Calculated properties

formula & symmetry & case & experiment & functional & S_298.15 [J/(mol K)] \\
\hline
rhombohedral Sr₂PI & #166 & - & - & GGA-PBEsol & 167.76 \\
InGa2N3 & P3m1 & - & - & GGA-PBEsol & 113.58 \\
rhombohedral ordered Sc₀.₅Al₀.₅N & #160 & - & - & GGA-PBEsol & 27.14 \\
AlB2-type yttrium diboride (YB2) & #191 & at 8 GPa & - & GGA-PBEsol & 43.59 \\
tetragonal GaBAs₂ & #115 & - & - & PET-OMAD-S (machine-learned potential) & 101.72 \\
hexagonal AgAl & #187 & - & - & GGA-PBEsol & 71.22 \\
rhombohedral YTlTe₂ & #166 & - & - & GGA-PBEsol & 198.28 \\
trigonal magnesium antimonide (Mg₃Sb₂) & #164 & - & standard entropy 136.6 J/(mol K) (hexagonal, 298 K) & GGA-PBEsol & 185.60 \\